Task: estimate the LDA result for Zn₃Pb₃S₂Se₄ in Cm.
Answer: direction-averaged hole mass m_h (harmonic mean) 0.544 m0

Q: What does HSE06+SOC give for conduction electrons in Ca₂NF (calcium nitride fluoride) in Fd-3m?
A: The thermopower S with 1e+18 carriers/cm³ at 300 K is -390 uV/K, the thermopower S with 1e+19 carriers/cm³ at 300 K is -201 uV/K and the thermopower S with 1e+20 carriers/cm³ at 300 K is -62 uV/K.

Q: What does HSE06 give for lithium copper telluride (Li₃CuTe₂) in Ibam?
A: The calculated band-gap energy is 2.65 eV.

Task: estimate the r2SCAN result for calcium yttrium bismuth oxide (CaY₂BiO₆) in R3.
Answer: elastic stiffness constant C15 3.8 GPa

Q: What does r²SCAN+rVV10 give for rubidium palladium gold oxide (Rb₅PdAuO₂) in P4/mmm?
A: The mean atoms-in-molecules (AIM) charge on Rb is 0.76 e, the mean atoms-in-molecules (AIM) charge on Pd is -0.29 e, the mean atoms-in-molecules (AIM) charge on Au is -0.87 e and the mean atoms-in-molecules (AIM) charge on O is -1.31 e.

Q: What does PBEsol give for TaRh4Al5 in P4/mmm?
A: The E_form is -0.91 eV per atom.

Q: What does r²SCAN+U+rVV10 give for Mn₂H₂I₇ in P1?
A: The PDOS(E_F) of manganese 3d orbitals per eV per atom of Mn is 0.093, the PDOS(E_F) of hydrogen 1s orbitals per eV per atom of H is 0.003 and the PDOS(E_F) of iodine 5p orbitals per eV per atom of I is 0.25.

Task: estimate the HSE06 result for Ga replacing Al paired with an Al vacancy in AlN (aluminum nitride) (remark: Ga_Al–v_Al can rearrange into a lower defect).
Answer: total spin moment for q = 0 3 μ_B, total spin moment for q = -1 2 μ_B, total spin moment for q = -2 1 μ_B and total spin moment for q = -3 0 μ_B